DFT results

Formula, Space group, Case, Method, Result
Ag2CaSnCl6, R3, -, HSE06+BSE, exciton binding energy (lowest direct state) 1.018 eV; energy of the lowest optically active exciton 3.796 eV; index of refraction n at a wavelength of 589 nm accounting for electron-hole attraction 2.091
AgPF₄, P4/mmm, -, HSE06+BSE, exciton binding energy (lowest direct state) 0.521 eV
NaTaF₆, Fm3̄m, -, HSE06+BSE, exciton binding energy (lowest direct state) 4.610 eV; energy of the lowest optically active exciton 4.793 eV; index of refraction n at a wavelength of 589 nm accounting for electron-hole attraction 1.447
Cs₂TeO₄, I4̄2m, on the lattice of Rb2TeO4, HSE06+BSE, exciton binding energy (lowest direct state) 2.745 eV; energy of the lowest optically active exciton 3.316 eV
CdBi₂O₄, C2/m, -, HSE06+BSE, exciton binding energy (lowest direct state) 0.306 eV; index of refraction n at a wavelength of 589 nm accounting for electron-hole attraction 2.618
C₂H₈ClN₅O, P1̄, at 2 GPa, HSE06+BSE, exciton binding energy (lowest direct state) 1.514 eV; energy of the lowest optically active exciton 4.351 eV; index of refraction n at a wavelength of 589 nm accounting for electron-hole attraction 1.811
ScTlSnBr₆, P312, -, HSE06+BSE, exciton binding energy (lowest direct state) 0.900 eV; energy of the lowest optically active exciton 2.708 eV; index of refraction n at a wavelength of 589 nm accounting for electron-hole attraction 2.459
InBr₂Cl, P1, -, HSE06+BSE, exciton binding energy (lowest direct state) 0.973 eV; energy of the lowest optically active exciton 3.306 eV; index of refraction n at a wavelength of 589 nm accounting for electron-hole attraction 2.151
CsInMo₂O₈, P3̄m1, -, HSE06+BSE, exciton binding energy (lowest direct state) 2.521 eV; energy of the lowest optically active exciton 3.973 eV; index of refraction n at a wavelength of 589 nm accounting for electron-hole attraction 1.785
AlNbO₄, F4̄3m, on the lattice of AlVO4, G0W0+BSE, exciton binding energy (lowest direct state) 2.342 eV; energy of the lowest optically active exciton 5.690 eV; index of refraction n at a wavelength of 589 nm accounting for electron-hole attraction 1.592
PbTiGe2O7, C2, -, HSE06+BSE, exciton binding energy (lowest direct state) 0.781 eV; energy of the lowest optically active exciton 3.148 eV; index of refraction n at a wavelength of 589 nm accounting for electron-hole attraction 2.280
C6H16O14, P-1, at 1 GPa, G0W0+BSE, exciton binding energy (lowest direct state) 1.221 eV; index of refraction n at a wavelength of 589 nm accounting for electron-hole attraction 1.615